First-principles data

yttrium oxycyanamide (Y2O2(CN2)) (space group P63/mmc)
functional: r2SCAN
linear pressure coefficient of E_g: 13.7 meV/GPa
calculated band gap volume deformation potential: -1.78 eV
calculated dE_g^dir/d ln V: -2.06 eV
bulk modulus: 129 GPa